DFT results

Calculations on δ-Pd₂Al₃ with r2SCAN+rVV10 yield a unit cell volume of 78.85 Å³, a number of formula units Z of 1 and a volume per atom of 15.77 Å³. Calculations on NaInNb(PO₄)₃ [R3̄, #148] with DFT (r2SCAN) yield a unit cell volume (hexagonal axes, Z = 6) of 1475 Å³. Calculations on the cesium potassium iron fluoride Cs₂KFeF₆ [Fm3̄m, #225] with r2SCAN+U yield a unit cell volume of 739.6 Å³ and a number of formula units Z of 4. With r2SCAN+rVV10, we obtain for intermetallic CaYPt₂ [P4/mmm, #123] a unit cell volume (4 atoms) of 83.26 Å³. With hybrid DFT (HSE06), we obtain for ordered CdGeP₀.₅As₁.₅ [C2, #5] a unit cell volume of 393.3 Å³ and a number of atoms in the cell of 16. Calculations on InB2NAs2 [P3m1] with DFT (r2SCAN) yield a unit cell volume of 170.7 Å³ and a number of atoms in the cell of 12. With r2SCAN+U, we obtain for Sr₂Ni(SeO₃)₃ [P1̄, #2] a unit cell volume (Z = 2) of 450.0 Å³ and a volume per atom of 15.00 Å³. Calculations on c-Zr₃N₄ [I4̄3d, #220] with hybrid DFT (HSE06) yield a unit cell volume (28 atoms) of 306.0 Å³ and a volume per atom of 10.93 Å³.